First-principles data

Formula	Space group	Case	Method	Remark	Result
Nb$_2$PS$_{10}$	P2$_1$2$_1$2	oxygen substituting for sulfur ($\mathrm{O_{S}}$), Wyck. 4c, x/a = 0.19, y/b = 0.72, z/c = 0.07	HSE	-	transition level above valence band (0/-2) 1.44 eV; transition level below conduction band (0/-2) 0.92 eV
titanium tin oxide TiSn$_3$O$_8$	Immm	fluorine substituting for oxygen ($\mathrm{F_{O}}$), lattice site 8m, reduced coordinates (0.24, 0, 0.19)	r²SCAN with HSE06 band edges	further charges may be stable	transition level above valence band (+1/0) 3.04 eV; transition level below conduction band (+1/0) 0.72 eV
wurtz-stannite copper cadmium tin sulfide	-	copper-on-tin antisite ($\mathrm{Cu_{Sn}}$)	r²SCAN with HSE06 band edges	-	transition level above valence band (0/-1) 0.02 eV; transition level below conduction band (0/-1) 1.11 eV
baddeleyite-type hafnium oxide	-	missing hafnium atom ($\mathrm{v_{Hf}}$)	r²SCAN	the host may rearrange around v_Hf(-1); v_Hf(-4) may not be converged	transition level above valence band (-1/-4) 1.25 eV